Computed values

tetragonal Al4Ir5Mn [P4/mmm], (100) slab, outermost layer 5 Ir, subsurface MnAl4 by r²SCAN => work function 4.74 eV
AlSr, thin (11-20)-oriented layer, around 9 Å in thickness by BEEF-vdW => work function 3.39 eV